| Formula | Space group | Case | Method | Cleavage energy [J/m²] |
|---|---|---|---|---|
| BiSbSeTe2 | R3m | sheet, 1 layer | PBE+D3(BJ) | 0.45 |